When C10H8Cl2N2O3S2Sb2 (P-1, triclinic) is calculated with r2SCAN+rVV10, the S 3p electron count per atom (filled states) is 4.2, the occupied S 3p band center relative to the valence band maximum is -2.45 eV, the Cl 3p electron count per atom (filled states) is 5.5 and the occupied Cl 3p band center relative to the valence band maximum is -1.81 eV.

We ran r²SCAN on Ac2GeMoO8 (I-4, tetragonal) and found that its Ac 6d electron count per atom (filled states) is 1.0, its occupied Ac 6d band center relative to the valence band maximum is -2.89 eV, its Ac 5f electron count per atom (filled states) is 0.4, its occupied Ac 5f band center relative to the valence band maximum is -2.34 eV, its Ge 4s electron count per atom (filled states) is 0.6 and its occupied Ge 4s band center relative to the valence band maximum is -5.91 eV.